Compound & Symmetry & Theory & Remark & Result \\
\hline
Zr2Nb2C3 & C2/m & r2SCAN & - & cell volume (14 atoms) 193.2 Å³ \\
Au$_4$C$_3$ & R-3m, no. 166 & PET-OMat-S (machine-learned potential) & doubtful: it relaxed to a cell whose proportions differ from the given one's by over 8% & cell volume (hexagonal axes) 326.9 Å³; number of formula units Z 3 \\
PbGe2C & P3m1 & r2SCAN+rVV10 & - & cell volume 76.85 Å³; number of atoms in the cell 4 \\
wurtzite SiC & - & MACE-MPA-0 (machine-learned potential) & - & cell volume 42.48 Å³; number of formula units Z 2 \\
Pt$_2$TlBi$_3$ & P-3m1, no. 164 & r2SCAN+rVV10 & - & cell volume (12 atoms) 311.9 Å³ \\
W$_5$N$_6$ & P6$_3$/mcm, no. 193 & r2SCAN & - & cell volume 232.1 Å³; number of formula units Z 2 \\
BaLaMnFeO$_6$ & R3, no. 146 & r2SCAN+U & - & cell volume (hexagonal axes, 30 atoms) 361.2 Å³; volume per atom 12.04 Å³ \\
NaLuF$_4$ & C2/m, no. 12 & r2SCAN & - & cell volume (Z = 4) 307.2 Å³ \\
HfPdGa & P-6m2, no. 187 & r2SCAN+SOC & - & cell volume 50.87 Å³; number of formula units Z 1 \\
B1 PbSe & - & PET-OMat-S (machine-learned potential) & - & cell volume (Z = 4) 240.3 Å³ \\
SrPdGa & P-6m2, no. 187 & r2SCAN+SOC & - & cell volume (Z = 1) 73.86 Å³; volume per atom 24.62 Å³ \\
In$_3$Sn & P6$_3$/mmc, no. 194 & PBEsol & - & cell volume 204.6 Å³; number of atoms in the cell 8 \\
Ti$_4$PbSiC$_2$ & P-6m2, no. 187 & LDA & - & cell volume 108.3 Å³; number of formula units Z 1; volume per atom 13.54 Å³ \\
AgPdF$_3$ & R-3c, no. 167 & r2SCAN & - & cell volume (hexagonal axes, Z = 6) 416.7 Å³ \\
cubic Laves phase SrIr$_2$ & - & r2SCAN & - & cell volume 456.2 Å³; number of atoms in the cell 24 \\
Co$_3$ZrO$_5$ & P6$_3$mc, no. 186 & r2SCAN+U & - & cell volume (Z = 2) 215.1 Å³; volume per atom 11.95 Å³ \\
SnReS$_4$ & Cm, no. 8 & LDA & - & cell volume 228.7 Å³; number of formula units Z 2 \\
Mg$_4$Pd$_3$In$_8$ & P-4m2, no. 115 & r2SCAN & - & cell volume (15 atoms) 323.9 Å³; volume per atom 21.59 Å³ \\
HfMnCoRh & F-43m, no. 216 & PET-OMat-S (machine-learned potential) & - & cell volume (16 atoms) 238.4 Å³; volume per atom 14.90 Å³ \\
cubic Na$_2$S & - & PET-OMat-S (machine-learned potential) & - & cell volume 283.3 Å³; number of formula units Z 4 \\
Ru$_2$CO & I4$_1$/amd, no. 141 & SevenNet-0 (machine-learned potential) & - & cell volume (Z = 4) 169.9 Å³; volume per atom 10.62 Å³ \\
W$_5$MoNi$_2$ & P-4m2, no. 115 & HSE06 & - & cell volume 115.6 Å³; number of formula units Z 1; volume per atom 14.44 Å³ \\
MgIn$_2$HfO$_6$ & P-3m1, no. 164 & MACE-MPA-0 (machine-learned potential) & - & cell volume (Z = 1) 130.0 Å³ \\
ZrCuGa & P6$_3$mc, no. 186 & PBE & - & cell volume 101.0 Å³; number of atoms in the cell 6 \\
ordered Al$_{0.75}$In$_{0.25}$P & Amm2, no. 38 & PBE & - & cell volume (16 atoms) 354.0 Å³ \\
A-Gd$_2$O$_3$ & - & PET-OMat-S (machine-learned potential) & - & cell volume 72.34 Å³; number of atoms in the cell 5 \\
Ba3La4S9 & R3 & SevenNet-l3i5 (machine-learned potential) & - & cell volume (hexagonal axes, 48 atoms) 1561 Å³ \\
Sr$_4$Co$_3$O$_9$ & Imm2, no. 44 & r2SCAN+U & - & cell volume (32 atoms) 407.0 Å³ \\
YRu$_3$AlSn & P-6m2, no. 187 & MACE-MPA-0 (machine-learned potential) & - & cell volume (6 atoms) 108.5 Å³ \\
CsK2Na2H5 & C2/m & SevenNet-l3i5 (machine-learned potential) & - & cell volume 450.7 Å³; number of formula units Z 2 \\
TiMoCSn & Pmm2, no. 25 & PBEsol & - & cell volume 69.32 Å³; number of atoms in the cell 4 \\
Cs$_2$TlBiSb$_2$ & Cmcm, no. 63 & r2SCAN+rVV10 & - & cell volume 902.4 Å³; number of formula units Z 4; volume per atom 37.60 Å³ \\